Computed values

When cubic gallium antimonide (+2% biaxial strain in the (001) plane, other dimensions held) is calculated with DFT-HSE06, the calculated band gap is 0.40 eV. Measurements on unstrained GaSb (zincblende, F-43m) find a band gap of 0.75 eV (300 K, direct).